r2SCAN+rVV10 run on ZrF₄·3H₂O(101) slab (No. 2) finished: VBM depth below vacuum = 8.40 eV
r2SCAN run on Mg2ScNbO6 (R3) finished: max. thickness-shear k² = 8.0 %, maximum effective transverse piezoelectric stress constant of a clamped thin film = 1.18 C/m2, largest energy harvesting figure of merit e31,f²/ε = 7.8 GPa
r2SCAN run on Cu2Zn (Cmmm) finished: unscreened free-carrier plasma energy ħω_p = 9.00 eV, lowest of the three principal unscreened plasma energies = 8.47 eV, lowest plasmon energy = 11.18 eV, plasmonic quality factor −ε1/ε2 at 633 nm = 6.1, absorptance averaged over the solar spectrum in the opaque limit = 16 %, daylight transmission at 10 nm thickness = 54 %
r2SCAN run on Rh₂NiLa₈C (No. 10) finished: principal EFG component Vzz at the C site = 0.37 ×10²¹ V/m², EFG asymmetry parameter η at the C site = 0.41
HSE06 + SOC run on Cd₀.₅Zn₀.₅Se/Hg₀.₃₇₅Cd₀.₃₇₅Mg₀.₂₅S₀.₆₂₅Se₀.₃₇₅, pseudomorphic on InP(001) finished: band offset CBM(second layer) − CBM(first layer) = -0.433 eV, band offset VBM(first layer) − VBM(second layer) = 0.207 eV, calculated band gap Eg of the first layer = 1.75 eV, calculated band gap Eg of the second layer = 1.52 eV
MS1 run on PdLaSi (No. 109) finished: average volume per atom = 22.2 Å³ per atom
r2SCAN run on InNiCoCd (No. 216) (remark: not the ground state) finished: calculated band gap = 0.00 eV
PBE+U run on Ni₂Ba₃Ge₄O₁₄ (No. 5) finished: average volume per atom = 14.9 Å³ per atom
r2SCAN run on PtMgY (No. 189) finished: C11 = 123 GPa, C12 = 73.0 GPa, C13 = 76.8 GPa, C33 = 121 GPa, C44 = 30.2 GPa
r2SCAN run on Au₇Sr₃Ge₄ (No. 44) finished: orbital-resolved DOS at EF for Sr 4d (eV⁻¹ per Sr atom) = 0.27, orbital-resolved DOS at EF for Au 5d (eV⁻¹ per Au atom) = 0.085, orbital-resolved DOS at EF for Ge 4s (eV⁻¹ per Ge atom) = 0.051, orbital-resolved DOS at EF for Ge 4p (eV⁻¹ per Ge atom) = 0.37
r2SCAN+U run on IrCrFeO₆ (No. 163) finished: principal EFG component Vzz at the O site = 6.28 ×10²¹ V/m², EFG asymmetry parameter η at the O site = 0.93, O NQCC (absolute value) = 3.89 MHz, highest zero-field quadrupole resonance frequency of the O nuclei = 1.04 MHz
r2SCAN run on wurtzite ZnO (P63mc), Sn on Zn's site next to a vacancy of O (remark: Sn_Zn–v_O(+4) may not be converged) finished: binding energy for (Sn_Zn-V_O)⁴⁺ formed from Sn_Zn²⁺ + V_O²⁺ (isolated defects minus complex) = -2.06 eV
HSE06 run on ZnSnP₂(110) deposited on cubic CdS(110) (remark: not checked against measurements) finished: band offset VBM(film) − VBM(substrate) = 1.03 eV, band offset CBM(film) − CBM(substrate) = 0.64 eV
PBEsol run on Lu2SnTe (I-42d) finished: lowest optical-branch frequency at the BZ center (negative for an imaginary mode) = 18.14 cm⁻¹
r2SCAN run on Ni₆MoV (No. 25) finished: absorptive part of the interband relative permittivity at 3 eV = 24, absorptive part of the interband relative permittivity at 5 eV = 7.2
r2SCAN run on Sr₂Sc₂B₄O₁₁ (No. 2) finished: energy offset between the first and second valence bands = 0.18 eV